Task: estimate the LAK result for AcAs in Fm-3m, #225.
Answer: mean atomic volume 34.6 Å³ per atom

Task: estimate the r2SCAN result for Ti3Rh2Cu in Cmmm, #65.
Answer: mean atomic volume 14.6 Å³ per atom

Task: estimate the r2SCAN result for Y3ZrTiSn3 in P-6c2.
Answer: mean atomic volume 25.3 Å³ per atom

Task: estimate the r²SCAN+D3(BJ) result for ordered ZrPtSe2.5Te1.5 in P3m1, #156 ((0001) biaxial strain, ε = -2.4%).
Answer: mean atomic volume 24.4 Å³ per atom

Task: estimate the HSE06 result for ScPtZn in P-62m, #189.
Answer: mean atomic volume 17.5 Å³ per atom

Task: estimate the r²SCAN+rVV10 result for RbHgNpTe3 in Cmcm, #63.
Answer: mean atomic volume 36.0 Å³ per atom

Task: estimate the r2SCAN result for Mg3Pd2Ga7 in C2/c.
Answer: mean atomic volume 17.6 Å³ per atom

Q: What does MACE-MPA-0 (machine-learned potential) give for Cu2CdGeS2Se2 in C2, #5?
A: The mean atomic volume is 22.1 Å³ per atom.